{"formula": "C18H22N2O6", "sg": "C2", "xc": "DFT (r2SCAN)", "r²SCAN bandgap excluding SOC [eV]": 1.73}